When ZnAl2VO6 (C2/c) is calculated with r2SCAN+U and HSE06, the wavenumber of the most intense infrared band is 667 cm⁻¹, the band strength A of the most intense IR absorption is 2382 km/mol, the total integrated IR intensity is 9226 km/mol and the wavenumber of the highest-lying longitudinal polar phonon is 980 cm⁻¹.
When InF2 (C2/c) is calculated with r2SCAN meta-GGA, the wavenumber of the most intense infrared band is 439 cm⁻¹, the band strength A of the most intense IR absorption is 138 km/mol, the total integrated IR intensity is 813 km/mol and the wavenumber of the highest-lying longitudinal polar phonon is 518 cm⁻¹.
We ran r2SCAN+rVV10 and r2SCAN on MgZn3Te4 (I-42m) and found that its wavenumber of the most intense infrared band is 260 cm⁻¹, its band strength A of the most intense IR absorption is 368 km/mol, its total integrated IR intensity is 1357 km/mol and its wavenumber of the highest-lying longitudinal polar phonon is 277 cm⁻¹.
We ran r2SCAN meta-GGA on CaCu2O4 (Pmna) and found that its wavenumber of the most intense infrared band is 660 cm⁻¹, its band strength A of the most intense IR absorption is 786 km/mol, its total integrated IR intensity is 2778 km/mol and its wavenumber of the highest-lying longitudinal polar phonon is 715 cm⁻¹.
When α-MoO3 (Pnma) is calculated with r2SCAN+rVV10 and r2SCAN, the wavenumber of the most intense infrared band is 534 cm⁻¹, the band strength A of the most intense IR absorption is 1804 km/mol, the total integrated IR intensity is 5648 km/mol and the wavenumber of the highest-lying longitudinal polar phonon is 1061 cm⁻¹.
When CsNdCdTe3 (Cmcm) is calculated with r2SCAN+rVV10 and r2SCAN, the wavenumber of the most intense infrared band is 98 cm⁻¹, the band strength A of the most intense IR absorption is 303 km/mol, the total integrated IR intensity is 823 km/mol and the wavenumber of the highest-lying longitudinal polar phonon is 168 cm⁻¹.
When CdCl2 (R-3m) is calculated with r2SCAN+rVV10 and r2SCAN, the wavenumber of the most intense infrared band is 158 cm⁻¹, the band strength A of the most intense IR absorption is 305 km/mol, the total integrated IR intensity is 365 km/mol and the wavenumber of the highest-lying longitudinal polar phonon is 239 cm⁻¹.
We ran r2SCAN+U and HSE06 on Sr2CoUO6 (P21/c) and found that its wavenumber of the most intense infrared band is 535 cm⁻¹, its band strength A of the most intense IR absorption is 1463 km/mol, its total integrated IR intensity is 7669 km/mol and its wavenumber of the highest-lying longitudinal polar phonon is 684 cm⁻¹.
We ran r2SCAN+U and HSE06 on β-CaCr2O4 and found that its wavenumber of the most intense infrared band is 476 cm⁻¹, its band strength A of the most intense IR absorption is 753 km/mol, its total integrated IR intensity is 5143 km/mol and its wavenumber of the highest-lying longitudinal polar phonon is 728 cm⁻¹.
We ran r2SCAN and HSE06 on SrCaN2 (C2/m) and found that its wavenumber of the most intense infrared band is 315 cm⁻¹, its band strength A of the most intense IR absorption is 873 km/mol, its total integrated IR intensity is 2579 km/mol and its wavenumber of the highest-lying longitudinal polar phonon is 480 cm⁻¹.
We ran r2SCAN+U and HSE06 on Co2In2O7 (I41/amd) and found that its wavenumber of the most intense infrared band is 639 cm⁻¹, its band strength A of the most intense IR absorption is 2938 km/mol, its total integrated IR intensity is 8959 km/mol and its wavenumber of the highest-lying longitudinal polar phonon is 724 cm⁻¹.
When YCuTe2 (P3m1) is calculated with r2SCAN+rVV10 and r2SCAN, the wavenumber of the most intense infrared band is 134 cm⁻¹, the band strength A of the most intense IR absorption is 406 km/mol, the total integrated IR intensity is 782 km/mol and the wavenumber of the highest-lying longitudinal polar phonon is 205 cm⁻¹.
When SrCa2MgF8 (P2/m) is calculated with r2SCAN meta-GGA, the wavenumber of the most intense infrared band is 264 cm⁻¹, the band strength A of the most intense IR absorption is 742 km/mol, the total integrated IR intensity is 3186 km/mol and the wavenumber of the highest-lying longitudinal polar phonon is 497 cm⁻¹.
When RbLi(NH2)2 (Pnma) is calculated with r2SCAN+rVV10 and r2SCAN, the wavenumber of the most intense infrared band is 308 cm⁻¹, the band strength A of the most intense IR absorption is 411 km/mol, the total integrated IR intensity is 1826 km/mol and the wavenumber of the highest-lying longitudinal polar phonon is 3446 cm⁻¹.
We ran r2SCAN and HSE06 on Sr3IrO6 (P21/c) and found that its wavenumber of the most intense infrared band is 563 cm⁻¹, its band strength A of the most intense IR absorption is 1769 km/mol, its total integrated IR intensity is 9459 km/mol and its wavenumber of the highest-lying longitudinal polar phonon is 708 cm⁻¹.
When CaPtP2O7 (Imma) is calculated with r2SCAN meta-GGA, the wavenumber of the most intense infrared band is 980 cm⁻¹, the band strength A of the most intense IR absorption is 1569 km/mol, the total integrated IR intensity is 7149 km/mol and the wavenumber of the highest-lying longitudinal polar phonon is 1287 cm⁻¹.
We ran r2SCAN+rVV10 and r2SCAN on Sr3GeSe4 (Pmm2) and found that its wavenumber of the most intense infrared band is 30 cm⁻¹, its band strength A of the most intense IR absorption is 481 km/mol, its total integrated IR intensity is 2118 km/mol and its wavenumber of the highest-lying longitudinal polar phonon is 209 cm⁻¹.
When Rb2O2H2SeCl4 (Cmc21) is calculated with r2SCAN meta-GGA, the wavenumber of the most intense infrared band is 181 cm⁻¹, the band strength A of the most intense IR absorption is 672 km/mol, the total integrated IR intensity is 3776 km/mol and the wavenumber of the highest-lying longitudinal polar phonon is 3803 cm⁻¹.
We ran r2SCAN meta-GGA on Ag3AsS4 (P-43n) and found that its wavenumber of the most intense infrared band is 385 cm⁻¹, its band strength A of the most intense IR absorption is 901 km/mol, its total integrated IR intensity is 1602 km/mol and its wavenumber of the highest-lying longitudinal polar phonon is 401 cm⁻¹.
We ran r2SCAN meta-GGA on BaAl2Ti2O8 (P-3) and found that its wavenumber of the most intense infrared band is 747 cm⁻¹, its band strength A of the most intense IR absorption is 5246 km/mol, its total integrated IR intensity is 10435 km/mol and its wavenumber of the highest-lying longitudinal polar phonon is 1100 cm⁻¹.
When NaCuZr2F11 (P-1) is calculated with r2SCAN and HSE06, the wavenumber of the most intense infrared band is 510 cm⁻¹, the band strength A of the most intense IR absorption is 798 km/mol, the total integrated IR intensity is 5082 km/mol and the wavenumber of the highest-lying longitudinal polar phonon is 684 cm⁻¹.
We ran r2SCAN+U and HSE06 on NdVO3 (P-1) and found that its wavenumber of the most intense infrared band is 405 cm⁻¹, its band strength A of the most intense IR absorption is 682 km/mol, its total integrated IR intensity is 5118 km/mol and its wavenumber of the highest-lying longitudinal polar phonon is 706 cm⁻¹.
When Ba2TeSe (R-3m) is calculated with r2SCAN+rVV10 and r2SCAN, the wavenumber of the most intense infrared band is 106 cm⁻¹, the band strength A of the most intense IR absorption is 398 km/mol, the total integrated IR intensity is 668 km/mol and the wavenumber of the highest-lying longitudinal polar phonon is 159 cm⁻¹.
When YSc2In3Se6 (C2/m) is calculated with r2SCAN+rVV10 and r2SCAN, the wavenumber of the most intense infrared band is 172 cm⁻¹, the band strength A of the most intense IR absorption is 1119 km/mol, the total integrated IR intensity is 5346 km/mol and the wavenumber of the highest-lying longitudinal polar phonon is 277 cm⁻¹.
When IO3 (P-1) is calculated with r2SCAN+rVV10 and r2SCAN, the wavenumber of the most intense infrared band is 567 cm⁻¹, the band strength A of the most intense IR absorption is 687 km/mol, the total integrated IR intensity is 3862 km/mol and the wavenumber of the highest-lying longitudinal polar phonon is 921 cm⁻¹.
We ran r2SCAN meta-GGA on Mg6SeS5 (C2/m) and found that its wavenumber of the most intense infrared band is 228 cm⁻¹, its band strength A of the most intense IR absorption is 1940 km/mol, its total integrated IR intensity is 6598 km/mol and its wavenumber of the highest-lying longitudinal polar phonon is 393 cm⁻¹.
When HfZr2Ni4Sb4 (I-42m) is calculated with r2SCAN meta-GGA, the wavenumber of the most intense infrared band is 235 cm⁻¹, the band strength A of the most intense IR absorption is 863 km/mol, the total integrated IR intensity is 2495 km/mol and the wavenumber of the highest-lying longitudinal polar phonon is 255 cm⁻¹.
When Zn3InAlO6 (R3m) is calculated with r2SCAN meta-GGA, the wavenumber of the most intense infrared band is 452 cm⁻¹, the band strength A of the most intense IR absorption is 1620 km/mol, the total integrated IR intensity is 6530 km/mol and the wavenumber of the highest-lying longitudinal polar phonon is 743 cm⁻¹.
When Ba2BiVO6 (Cmc21) is calculated with r2SCAN meta-GGA, the wavenumber of the most intense infrared band is 252 cm⁻¹, the band strength A of the most intense IR absorption is 1276 km/mol, the total integrated IR intensity is 6875 km/mol and the wavenumber of the highest-lying longitudinal polar phonon is 867 cm⁻¹.
When BaSr2Te3 (Immm) is calculated with r2SCAN+rVV10 and r2SCAN, the wavenumber of the most intense infrared band is 116 cm⁻¹, the band strength A of the most intense IR absorption is 294 km/mol, the total integrated IR intensity is 913 km/mol and the wavenumber of the highest-lying longitudinal polar phonon is 160 cm⁻¹.
We ran r2SCAN+rVV10 and r2SCAN on KLaS2 (R-3m) and found that its wavenumber of the most intense infrared band is 174 cm⁻¹, its band strength A of the most intense IR absorption is 1212 km/mol, its total integrated IR intensity is 1517 km/mol and its wavenumber of the highest-lying longitudinal polar phonon is 294 cm⁻¹.
When RbBeF3 (P212121) is calculated with r2SCAN meta-GGA, the wavenumber of the most intense infrared band is 801 cm⁻¹, the band strength A of the most intense IR absorption is 386 km/mol, the total integrated IR intensity is 1525 km/mol and the wavenumber of the highest-lying longitudinal polar phonon is 1016 cm⁻¹.